Computed values

compound & space group & method & result \\
\hline
EuGa2 & #194 & PBE & unit cell volume 135.5 Å³; number of formula units Z 2; volume per atom 22.58 Å³ \\
MgCdSSe & #160 & LDA & cell volume (hexagonal axes) 293.0 Å³; number of formula units Z 3 \\
SrSnBi2 & #123 & r2SCAN+rVV10 & cell volume V 122.3 Å³; number of atoms in the cell 4 \\
Mg3VCoNi & #216 & r2SCAN & cell volume V 1490 Å³; number of atoms in the cell 96; volume per atom 15.52 Å³ \\
BeCd3Se4 & #215 & PET-OMat-S+D3(BJ) (machine-learned potential) & unit cell volume 201.1 Å³; number of atoms in the cell 8; volume per atom 25.14 Å³ \\
RbCdInBr6 & #149 & HSE06 & unit cell volume (Z = 1) 338.3 Å³ \\
MoTe2 & R-3m & r2SCAN+rVV10 & cell volume V (hexagonal axes) 468.0 Å³; number of formula units Z 6 \\
Sb8Te9 & #166 & PBE+D3(BJ) & volume of the unit cell (hexagonal axes, 51 atoms) 1590 Å³ \\
Sr2AuPd3Ga4 & #115 & r2SCAN & conventional cell volume 203.5 Å³; number of formula units Z 1 \\
Ge2BiSc3Te8 & #6 & rev-vdW-DF2 & volume of the unit cell 419.8 Å³; number of atoms in the cell 14 \\
CsRbK2Au2P2 & #6 & MS2 & volume of the unit cell 242.4 Å³; number of formula units Z 1 \\
Li4Sr4BiSb3 & #107 & r2SCAN & unit cell volume 677.9 Å³; number of formula units Z 2; volume per atom 28.25 Å³ \\
SnSi3 & #44 & GFN1-xTB (tight binding) & conventional cell volume 385.8 Å³; number of formula units Z 4; volume per atom 24.11 Å³ \\
BaCu2Ga & #194 & r2SCAN & volume of the unit cell (8 atoms) 179.7 Å³ \\
SnIrSSe3 & #6 & r2SCAN+rVV10 & volume of the conventional unit cell 129.2 Å³; number of formula units Z 1; volume per atom 21.54 Å³ \\
Ir2Pd2GeSi3 & #6 & PBEsol & unit-cell volume 118.1 Å³; number of formula units Z 1 \\
ZrTiAs2 & #164 & PET-OMat-S (machine-learned potential) & unit-cell volume 153.1 Å³; number of atoms in the cell 8 \\
Zn4SnSe5 & #139 & PBEsol & unit-cell volume 399.1 Å³; number of formula units Z 2; volume per atom 19.95 Å³ \\
Cu6HfZr2As6 & #162 & r2SCAN & unit-cell volume (Z = 1) 256.0 Å³; volume per atom 17.07 Å³ \\
Sn3S2Se & #164 & PBE & cell volume 155.5 Å³; number of formula units Z 1 \\
Zr4C3S & #194 & r2SCAN & unit cell volume 229.3 Å³; number of atoms in the cell 16 \\
Sr2CuGe & R3m & MACE-MPA-0 (machine-learned potential) & unit-cell volume (hexagonal axes) 397.6 Å³; number of atoms in the cell 12 \\
TaTi2C2N & #164 & r2SCAN & cell volume 61.61 Å³; number of formula units Z 1 \\
Pb4STe3 & C2/m & r2SCAN & cell volume V 522.2 Å³; number of formula units Z 2 \\
Be5Te3Se2 & #5 & r2SCAN+rVV10 & unit-cell volume 403.0 Å³; number of formula units Z 2; volume per atom 20.15 Å³ \\
KTlI2 & #164 & PBEsol & unit cell volume (4 atoms) 169.1 Å³ \\
IrS2 & #62 & HSE06 & unit cell volume 396.5 Å³; number of formula units Z 8; volume per atom 16.52 Å³ \\
B2 AlRu & - & PBEsol & volume of the conventional unit cell (2 atoms) 26.48 Å³; volume per atom 13.24 Å³ \\
Au2CuPbTe4 & #121 & r2SCAN & unit cell volume 498.1 Å³; number of formula units Z 2 \\
α-Ta & - & optB88-vdW & conventional cell volume (2 atoms) 36.31 Å³ \\
LaYbAl2O6 & P-3m1 & PBEsol & cell volume 122.4 Å³; number of atoms in the cell 10; volume per atom 12.24 Å³ \\
La2TeI2 & #164 & r2SCAN+rVV10 & cell volume V (5 atoms) 193.5 Å³; volume per atom 38.70 Å³ \\